First-principles data

r²SCAN with the gap of HSE06, with independent particles gives paraelectric SBT (I4/mmm) (gap: HSE06, wavelength: 1550, height: 310) a maximum refractive index over all polarization directions at a wavelength of 1550 nm of 2.27.
r²SCAN+rVV10, with independent particles gives AgMgGaSe3 (C222) (gap: own, wavelength: 1550, height: 310) a maximum refractive index over all polarization directions at a wavelength of 1550 nm of 2.67.